When ordered Si<sub>0.5</sub>Ge<sub>0.5</sub> (#164) (under uniaxial strain of +3.6% in the [0001] direction) is calculated with PBE (remark: doubtful: the gap is so narrow that the bands may be crossed or inverted), the calculated smallest direct gap is 0.105 eV.